Simulation summary

| Compound | Symmetry | Theory | Calculated least direct gap [eV] |
|---|---|---|---|
| Na3CeBr6 | C2 | HSE06 | 4.84 |